DFT results

formula & symmetry & measured & method & remark & result \\
\hline
gray As & R-3m & As (orthorhombic, Cmce): band gap = 0.3 eV (approximate, electrical gap, conductivity vs temperature) & r2SCAN0 & it relaxed far from the starting structure & calculated minimum vertical gap between the valence and conduction bands 2.72 eV \\
LaU2O7 & P21/m & - & HSE06 & - & calculated minimum vertical gap between the valence and conduction bands 2.20 eV \\
alpha-GaGeTe & - & - & HSE06 & - & calculated minimum vertical gap between the valence and conduction bands 0.90 eV; calculated electronic band gap E_g with SOC included 0.81 eV; calculated E_g^dir (with SOC) 0.81 eV \\
Na2Mn2SnS6 & C2/m & - & HSE06 & - & calculated minimum vertical gap between the valence and conduction bands 1.86 eV; calculated electronic band gap E_g with SOC included 1.82 eV \\